Calculated properties

Ti(HPO4)2·H2O (P21/c) / r2SCAN+rVV10 / electron mass within layers: 4.6 m_e / electron density of states mass: 12 m_e / effective density of conduction states at 300 K: 1.1e+21 per cm³ / distance to the next conduction band: 0.00 eV / hole mass: 8.8 m_e / hole mass within layers: 6.1 m_e
LiMnInCl4 (P21/m) / r2SCAN+U+rVV10 / electron mass within layers: 1.6 m_e / electron density of states mass: 2.7 m_e / effective density of conduction states at 300 K: 1.1e+20 per cm³ / distance to the next conduction band of its spin: 0.05 eV / hole mass: 2.7 m_e / hole mass within layers: 4.2 m_e
As2Se3 (P2_1/m) / r2SCAN+rVV10 / electron mass within layers: 0.15 m_e / electron density of states mass: 0.26 m_e / effective density of conduction states at 300 K: 3.3e+18 per cm³ / distance to the next conduction band: 0.29 eV / hole mass: 0.50 m_e / hole mass within layers: 0.49 m_e
SnWO4 (P2/c) / r2SCAN / electron mass within layers: 1.9 m_e / electron density of states mass: 4.8 m_e / effective density of conduction states at 300 K: 2.6e+20 per cm³ / distance to the next conduction band: 0.06 eV / hole mass: 0.80 m_e / hole mass within layers: 0.89 m_e
HfZrN2I2 (Pmm2) / r2SCAN+rVV10 / electron mass within layers: 0.31 m_e / electron density of states mass: 1.2 m_e / effective density of conduction states at 300 K: 3.5e+19 per cm³ / distance to the next conduction band: 1.62 eV / hole mass: 0.44 m_e / hole mass within layers: 0.33 m_e
C7H5KOS (C2/c) / r2SCAN+rVV10 / electron mass within layers: 2.9 m_e / electron density of states mass: 2.2 m_e / effective density of conduction states at 300 K: 7.9e+19 per cm³ / distance to the next conduction band: 0.00 eV / hole mass: 21 m_e / hole mass within layers: 14 m_e
Pd(O2)F2 (P-1) / r2SCAN+rVV10 / electron mass within layers: 2.4 m_e / electron density of states mass: 4.1 m_e / effective density of conduction states at 300 K: 2.1e+20 per cm³ / distance to the next conduction band: 0.34 eV / hole mass: 5.3 m_e / hole mass within layers: 4.2 m_e
Na2HPO3·5H2O (Pmn2_1) / r2SCAN+rVV10 / electron mass within layers: 0.86 m_e / electron density of states mass: 0.81 m_e / effective density of conduction states at 300 K: 1.8e+19 per cm³ / distance to the next conduction band: 0.73 eV / hole mass: 36 m_e / hole mass within layers: 43 m_e
MgSbS2I (C2/m) / r2SCAN+rVV10 / electron mass within layers: 0.36 m_e / electron density of states mass: 1.4 m_e / effective density of conduction states at 300 K: 4.1e+19 per cm³ / distance to the next conduction band: 0.56 eV / hole mass: 0.87 m_e / hole mass within layers: 0.90 m_e